DFT results

Within r2SCAN meta-GGA, Sr2SiO3Cl2 (I4/m) is found to have a field gradient Vzz (Sr) of 8.25 ×10²¹ V/m², a field gradient's asymmetry (Sr) of 0.57, a quadrupole coupling size (Sr) of 60.9 MHz, a highest NQR line (Sr) of 9.87 MHz, a field gradient Vzz (Si) of -4.77 ×10²¹ V/m² and a field gradient's asymmetry (Si) of 0.44.

Within r2SCAN meta-GGA, tetragonal GaCu4Sr2Ge3 (P-4m2) is found to have a states at the Fermi level per eV per atom of its element (Sr 4d) of 0.40, a states at the Fermi level per eV per atom of its element (Cu 3d) of 0.15, a states at the Fermi level per eV per atom of its element (Ga 4s) of 0.082, a states at the Fermi level per eV per atom of its element (Ga 4p) of 0.42, a states at the Fermi level per eV per atom of its element (Ge 4s) of 0.042 and a states at the Fermi level per eV per atom of its element (Ge 4p) of 0.54.

Within r2SCAN+rVV10 with HSE06 band edges, Cd on the Ag site in stannite SnCdAg2S4 (in the growth that favours it most) (remark: further charges may be stable) is found to have a formation energy with Fermi level at valence band top (charge +1) of -0.52 eV and a formation energy with Fermi level at valence band top (charge 0) of 0.77 eV.

monoclinic Ga2SiTe5 (Cc) was studied in r2SCAN+rVV10, where its formation energy equals -0.3 eV per atom.